Simulation summary

Ba3P2Se8 (P21/c), Y on Ba's site, site 4e at 0.08 0.01 0.15, in the growth that favours it most by r2SCAN+rVV10 with HSE06 band edges (remark: further charges may be stable) -> E_form (E_F at midgap) 1.47 eV